At the r²SCAN+D4 level, triclinic diphosphorus tetrabromide [P-1] shows a unit-cell volume (6 atoms) of 189.7 Å³.